{"compound": "AuAg2", "space_group": "#141", "method": "HSE06", "density of states within about 0.4 eV of the Fermi energy [states/eV per atom]": 0.256}
{"compound": "Ir4SiGe", "space_group": "#31", "method": "v2-sregTM", "density of states within about 0.4 eV of the Fermi energy [states/eV per atom]": 0.509}
{"compound": "LiCu3MnSe4", "space_group": "#215", "method": "WC", "density of states within about 0.4 eV of the Fermi energy [states/eV per atom]": 0.481, "spin polarization near EF [%]": 72.16, "maximum local spin moment [Bohr magnetons]": 3.235}
{"compound": "Sc5ZrAu4", "space_group": "#123", "system": "Au-site Ag (Ag(Au)) (site 2 of 2), on 1 of 16 sublattice sites", "method": "PBEsol", "density of states within about 0.4 eV of the Fermi energy [states/eV per atom]": 0.947}
{"compound": "CoIn2", "space_group": "#180", "system": "at 7.5 GPa", "method": "HLE17", "density of states within about 0.4 eV of the Fermi energy [states/eV per atom]": 0.735}
{"compound": "IrCo2PdGa4", "space_group": "C2", "method": "HSEsol", "density of states within about 0.4 eV of the Fermi energy [states/eV per atom]": 0.254, "spin polarization near EF [%]": -3.58, "maximum local spin moment [Bohr magnetons]": 1.654}
{"compound": "TlInSn2Bi2", "space_group": "Pm", "system": "1 + 1 superlattice", "method": "optB86b-vdW", "remark": "doubtful", "density of states within about 0.4 eV of the Fermi energy [states/eV per atom]": 0.477}
{"compound": "ScCoPt2", "space_group": "#123", "method": "HISS", "density of states within about 0.4 eV of the Fermi energy [states/eV per atom]": 0.253, "spin polarization near EF [%]": -36.49, "maximum local spin moment [Bohr magnetons]": 2.424}
{"compound": "CaMgAl", "space_group": "#189", "system": "Al-site In (In(Al)) (next to 6 Ca and 3 Mg), on 1 of 9 sublattice sites", "method": "PBEsol", "density of states within about 0.4 eV of the Fermi energy [states/eV per atom]": 0.533}
{"compound": "Hf3CdC2", "space_group": "#194", "method": "r2SCAN", "density of states within about 0.4 eV of the Fermi energy [states/eV per atom]": 0.325}
{"compound": "Pd4CuAgSn2", "space_group": "#129", "system": "at 4 GPa", "method": "WC", "density of states within about 0.4 eV of the Fermi energy [states/eV per atom]": 0.391}
{"compound": "W2AgCuAl8", "space_group": "#149", "system": "W-site Ta (Ta(W)) (next to 9 Al and 3 Cu), on 1 of 6 sublattice sites", "method": "PBEsol", "density of states within about 0.4 eV of the Fermi energy [states/eV per atom]": 0.514}
{"compound": "TiWS2Se2", "space_group": "#164", "method": "GFN1-xTB (tight binding)", "remark": "doubtful: it relaxed to a cell whose proportions differ from the given one's by over 8%", "density of states within about 0.4 eV of the Fermi energy [states/eV per atom]": 0.636}
{"compound": "VSn4S6Se4", "space_group": "#156", "method": "HSE06+D3(BJ)", "density of states within about 0.4 eV of the Fermi energy [states/eV per atom]": 0.113, "spin polarization near EF [%]": 61.42, "maximum local spin moment [Bohr magnetons]": 1.669}
{"compound": "CoPdSi2", "space_group": "Pmn21", "system": "2 + 2 superlattice", "method": "HSE06", "density of states within about 0.4 eV of the Fermi energy [states/eV per atom]": 0.177}
{"compound": "TaNbC", "space_group": "#2", "method": "HSE06", "density of states within about 0.4 eV of the Fermi energy [states/eV per atom]": 0.227}
{"compound": "Hf2Mo3VC6", "space_group": "#156", "method": "HSE06", "density of states within about 0.4 eV of the Fermi energy [states/eV per atom]": 0.309}
{"compound": "TiWMo2Si8", "space_group": "#123", "system": "Mo-site Fe (Fe(Mo)), on 1 of 8 sublattice sites", "method": "HSE06", "density of states within about 0.4 eV of the Fermi energy [states/eV per atom]": 0.150}
{"compound": "BaCaSr2Au8", "space_group": "C2/m", "method": "BEEF-vdW", "density of states within about 0.4 eV of the Fermi energy [states/eV per atom]": 0.352}
{"compound": "TaNb3C2", "space_group": "Pmn21", "system": "neutral Nb vacancy (site 1 of 3), 24-atom cell", "method": "r2SCAN", "density of states within about 0.4 eV of the Fermi energy [states/eV per atom]": 0.472}
{"compound": "Ta4CoNi", "space_group": "#66", "method": "PBEsol", "density of states within about 0.4 eV of the Fermi energy [states/eV per atom]": 0.900, "energy per atom referenced to the Cmme atomic arrangement [meV/atom]": -2.516}
{"compound": "TaNb3W2Zn2", "space_group": "I4mm", "method": "r2SCAN", "density of states within about 0.4 eV of the Fermi energy [states/eV per atom]": 0.490, "largest normal-mode wavenumber at the simulation cell's Brillouin-zone center [cm-1]": 241.9, "formation energy referenced to the P4/mmm phases of Nb2WZn and Ta2WZn [meV/atom]": 0.527}
{"compound": "Rh3Pt13", "space_group": "Amm2", "system": "neutral Rh vacancy (next to 11 Pt and 1 Rh), 32-atom cell", "method": "PBEsol", "density of states within about 0.4 eV of the Fermi energy [states/eV per atom]": 1.514}
{"compound": "VFe5S8", "space_group": "#6", "system": "at 20 GPa", "method": "mBEEF", "density of states within about 0.4 eV of the Fermi energy [states/eV per atom]": 0.453}